Computed values

compound, symmetry, method, remark, result
D022 Pt₃V, "I4/mmm, tetragonal", SCAN+rVV10, other calculations of this phase find no net moment, total spin moment 0.97 μB per formula unit
Ta₃Sb₅O₁₆, "P1̄, triclinic", DFT-PBEsol, -, magnetic moment 0.00 μB per formula unit
Sn₄Y₅, "Cmce, orthorhombic", DFT (r2SCAN), -, magnetic moment per formula unit 0.00 μB
HgCdS4, P21/c, r2SCAN+rVV10, -, total magnetic moment 0.00 μB per formula unit
BeMgI₄, "I4̄2m, tetragonal", r2SCAN+rVV10, -, total magnetic moment per formula unit 0.00 μB
Si₃C, "P4̄m2, tetragonal", DFT (r2SCAN), -, total spin moment 0.00 μB/formula unit
discandium carbide, "P3̄m1, trigonal", DFT (r2SCAN), -, net magnetic moment 0.00 μB/formula unit
TiLuO₃ perovskite, -, r2SCAN+U, -, magnetic moment 1.0 μB/formula unit